Computed values

Cu4NdP2 [Pnnm, #58] was studied in r²SCAN, where its plasma frequency equals 2.25 eV, its rms Fermi velocity equals 3.91 ×10⁵ m/s, its resistivity times mean free path equals 41.0 ×10⁻¹⁶ Ω m², its lowest plasma frequency equals 2.15 eV, its highest plasma frequency equals 2.31 eV and its resistivity times mean free path along best axis equals 37.3 ×10⁻¹⁶ Ω m².
cubic HfNi<sub>4</sub>Pd [F-43m] was studied in r²SCAN, where its plasma frequency equals 3.11 eV, its rms Fermi velocity equals 2.29 ×10⁵ m/s, its resistivity times mean free path equals 14.2 ×10⁻¹⁶ Ω m² and its spin polarisation of current equals -13 %.
hexagonal Sc<sub>3</sub>SiN<sub>2</sub> [P6<sub>3</sub>/mmc] was studied in r²SCAN, where its plasma frequency equals 3.58 eV, its rms Fermi velocity equals 6.12 ×10⁵ m/s, its resistivity times mean free path equals 24.5 ×10⁻¹⁶ Ω m², its lowest plasma frequency equals 1.56 eV, its highest plasma frequency equals 4.24 eV and its resistivity times mean free path along best axis equals 17.7 ×10⁻¹⁶ Ω m².